DFT results

formula, space group, system, theory, remark, formation energy [eV]
ordered InTe0.5Se0.375S0.125, #156, "Se_Te^0 (site 4 of 4), 48-atom cell, from the pure elements", PBEsol+D3(BJ), doubtful: it includes the strain energy of another functional's geometry, -0.3